Computed values

RhTi₂₃O₄₈ (Cm, #8) (element: O, u: Ti 0) was studied in r²SCAN+U with 0 eV on Ti, where its energy of a vacancy of O in a face equals 3.63 eV.